formula & space group & case & theory & effective NLO coefficient at 1064 nm for optimised phase-matching angles [pm/V] & squared phase-matched non-linear coefficient over refractive index cubed at 1064 nm [pm²/V²] & d$_{powder}$(1064 nm) [pm/V] & maximum second-order NLO coefficient d with the second harmonic co-polarized with the 1064 nm pump [pm/V] \\
\hline
Cd2B5O9I·H2O & P1 & wavelength: 1064 & at 1064 nm, r²SCAN carried to HSE06's gap by Miller's rule & 2.32 & 0.92 & 2.18 & 3.49 \\
FK$_{2}$O$_{3}$RbTe & Cm & wavelength: 1064 & at 1064 nm, r²SCAN carried to HSE06's gap by Miller's rule & 0.99 & 0.248 & 0.88 & 1.45 \\